## PtIn6Ge2O9 (space group Fm-3m), O vacancy, Wyckoff position 4b at (0.5, 0.5, 0.5), most favourable chemical potential limit for the defect
r2SCAN with HSE06 band edges results
remark: further charges may be stable
formation energy with Fermi level in mid gap: 0.52 eV

## 15R-ZnS, P atom occupying a S lattice site, lattice site 3a (0 0 0.32), growth environment most favourable for its incorporation
r2SCAN with HSE06 band edges results
remark: further charges may be stable
formation energy with Fermi level in mid gap: 0.59 eV

## ordered Ba0.5Ca0.5Te2 (space group P4/nbm), Ba vacancy, in the growth regime where the defect forms most readily
r2SCAN+rVV10 with HSE06 band edges results
remark: further charges may be stable
formation energy with Fermi level in mid gap: -0.14 eV

## AgMgAsO4 (space group I-4), Li on Mg's site, in equilibrium with the phases into which the crystal would decompose
r2SCAN with HSE06 band edges results
remark: further charges may be stable
formation energy with Fermi level in mid gap: 0.70 eV

## BaSi4O9 (space group P-6c2), K atom occupying a Ba lattice site, in the growth regime where the defect forms most readily
r2SCAN with HSE06 band edges results
remark: further charges may be stable
formation energy with Fermi level in mid gap: -0.29 eV

## Mg5ZnO6 (space group C2/m), Co atom occupying a Mg lattice site, lattice site 2a (0 0 0), growth environment most favourable for its incorporation
r2SCAN with HSE06 band edges results
remark: further charges may be stable
formation energy with Fermi level in mid gap: 0.43 eV

## Al2TeSe2 (space group I4_1md), F atom occupying a Te lattice site, in the growth regime where the defect forms most readily
r2SCAN+rVV10 with HSE06 band edges results
formation energy with Fermi level in mid gap: 2.19 eV

## SrSnV2O8 (space group C2/c), V on Sn's site, in the growth that favours it most
r2SCAN with HSE06 band edges results
formation energy with Fermi level in mid gap: 0.29 eV

## thortveitite (Sc2Si2O7), P atom occupying a Si lattice site, in the growth regime where the defect forms most readily
r2SCAN with HSE06 band edges results
formation energy with Fermi level in mid gap: -0.34 eV

## Ga2GeO5 (space group Cmcm), F atom occupying an O lattice site, Wyckoff site 8f, x = 0, y = 0.31, z = 0.59, optimal growth conditions for forming this defect
r2SCAN with HSE06 band edges results
formation energy with Fermi level in mid gap: -0.61 eV

## scheelite-type YVO4, vanadium self-interstitial, in the growth regime where the defect forms most readily
r2SCAN with HSE06 band edges results
formation energy with Fermi level in mid gap: 0.11 eV

## Ga2TeS2 (space group I4_1md), Te self-interstitial, in the growth regime where the defect forms most readily
r2SCAN+rVV10 with HSE06 band edges results
remark: further charges may be stable
formation energy with Fermi level in mid gap: 1.53 eV